DFT results

| compound | symmetry | theory | shortest bond length from Ta to its first coordination sphere [Å] | longest Ta bond length in the first coordination shell [Å] |
|---|---|---|---|---|
| beta-TaNO | P21/c | DFT-r2SCAN | 2.008 | 2.166 |